formula & symmetry & theory & result \\
\hline
tetragonal MgIr2Be2 & #139 & r2SCAN & magnetic moment per formula unit 0.00 μB \\
tetragonal KLi2NbO4 & #121 & r2SCAN & total magnetic moment 0.00 μB/formula unit \\